When Cr3Si-type SnMo₃ is calculated with CHGNet 0.3.0 (machine-learned potential), the lowest optical-branch frequency at the BZ center (negative for an imaginary mode) is 74.77 1/cm.
We ran r²SCAN with spin–orbit coupling on hole carriers in augelite (Al₂PO₇H₃) and found that its absolute Seebeck coefficient S(T = 900 K) at doping level N = 1e+18 cm⁻³ is 822 μV K⁻¹, its absolute Seebeck coefficient S(T = 900 K) at doping level N = 1e+19 cm⁻³ is 624 μV K⁻¹, its absolute Seebeck coefficient S(T = 900 K) at doping level N = 1e+20 cm⁻³ is 425 μV K⁻¹ and its absolute Seebeck coefficient S(T = 900 K) at doping level N = 1e+21 cm⁻³ is 229 μV K⁻¹.
We ran r²SCAN+rVV10 with HSE06 band edges on ferroelectric orthorhombic ZrO₂(110) grown on BaZnF₄(010) and found that its valence band lineup (ZrO₂ measured from BaZnF₄) is 2.54 eV and its conduction band lineup (ZrO₂ measured from BaZnF₄) is 0.87 eV.
When monoclinic CuO₅Se in P2₁/c, monoclinic is calculated with DFT-r2SCAN, the Cu 3d PDOS per atom integrated over occupied states is 9.2, the occupied Cu 3d band centre relative to the VBM is -1.86 eV, the Se 4p PDOS per atom integrated over occupied states is 2.1, the occupied Se 4p band centre relative to the VBM is -4.94 eV, the O 2p PDOS per atom integrated over occupied states is 4.5 and the occupied O 2p band centre relative to the VBM is -3.88 eV.
When monoclinic BaSrS₂O₆ in C2/c, monoclinic is calculated with DFT-r2SCAN, the energy above the ground-state hull is 121 meV/atom, the cohesive energy is 5.00 eV atom⁻¹ and the calculated density is 4.02 g/cc.
We ran DFT-r2SCAN on cubic AuCu₂Ti in F4̄3m, cubic and found that its closest Cu–Cu contact distance is 2.64 angstrom, its nearest-neighbour bond length d(Ti–Au) is 2.64 angstrom and its nearest-neighbour bond length d(Ti–Cu) is 2.64 angstrom.
We ran r²SCAN+rVV10 on tetragonal IrSr₂SbN in P4/mmm, tetragonal and found that its elastic tensor component C11 is 91.9 GPa, its elastic tensor component C12 is 26.1 GPa, its elastic tensor component C13 is 40.2 GPa, its elastic tensor component C33 is 375 GPa, its elastic tensor component C44 is 22.0 GPa and its elastic tensor component C66 is 10.2 GPa.
We ran DFT-r2SCAN on cubic CuEu in Pm3̄m, cubic and found that its elastic tensor component C11 is 63.7 GPa, its elastic tensor component C12 is 30.7 GPa and its elastic tensor component C44 is 23.8 GPa.
When RhPd2Ga3 in P4/mmm is calculated with DFT-r2SCAN, the spectral extent of optical hyperbolicity is 0.00 eV and the average interband ε₂ between 800 and 2500 nm is 32.
When tetragonal Bi₂Ca₄Te in I4̄2d, tetragonal is calculated with HSE06 with spin–orbit coupling, the intrinsic carrier concentration n_i at T = 900 K is 9.5e+16 cm^-3.
When Pt(NO3)2 in P21/c is calculated with r²SCAN+rVV10 (remark: without LO-TO splitting), the top zone-centre optical mode is 1571 1/cm.
When BaPtIrO6 in P312 is calculated with DFT-r2SCAN, the shear elastic modulus is 35.1 GPa, the modulus of elasticity is 94.2 GPa, the lateral contraction ratio ν is 0.34, the calculated density is 7.47 g/cc, the bulk modulus (K) is 94.5 GPa and the universal anisotropy factor A_U is 0.80.
We ran r²SCAN+rVV10 shifted to the HSE06 gap on triclinic C₁₇H₁₁NO₄ in P1̄, triclinic and found that its static refractive index n(0) is 1.84, its high-frequency dielectric constant is 3.37, its RI at 589 nm is 1.89, its long-wavelength Δn is 0.320, its birefringence Δn at 589 nm is 0.357 and its V_d is 20.
We ran optB88-vdW on Si_{As} in trigonal Ga₄In₂As₃Sb₃ in P31m, trigonal (substitution level 1/9) (remark: doubtful: it includes the strain energy of another functional's geometry) and found that its substitution energy is 1.10 eV.
We ran r²SCAN+rVV10 shifted to the HSE06 gap on triclinic C₂₁H₁₃CdNO₄ in P1̄, triclinic and found that its index of refraction at 41° to the a-axis for a wavelength of 589 nm is 1.70, its refractive index for 589 nm light polarised at an angle of 27° to the b-axis is 1.89 and its index of refraction at 50° to the a-axis for a wavelength of 589 nm is 2.31.
We ran DFT-r2SCAN on tetragonal ZnIr₅Mg₂Si₂ in P4/mbm, tetragonal and found that its nearest-neighbour bond length d(Ir–Si) is 2.33 angstrom, its nearest-neighbour bond length d(Ir–Zn) is 2.61 angstrom and its nearest-neighbour bond length d(Mg–Si) is 2.68 angstrom.